Calculated properties

BaSrMgSi2O7 (P2_1) by r²SCAN -> magnitude of the Sr quadrupole coupling constant 27.7 MHz, highest nuclear quadrupole resonance frequency of strontium 4.52 MHz, V_zz at the Mg nucleus 1.84 ×10²¹ V/m², asymmetry parameter of the electric field gradient at Mg 0.03, magnitude of the Mg quadrupole coupling constant 8.86 MHz, highest nuclear quadrupole resonance frequency of magnesium 2.66 MHz